silver gallium oxide (#156) was studied in DFT (PBE), where its cell volume V (4 atoms) equals 55.82 Å³.

Within HSE06+D3, C6H12N3OP (R3m) is found to have a cell volume V (hexagonal axes, 69 atoms) of 542.0 Å³.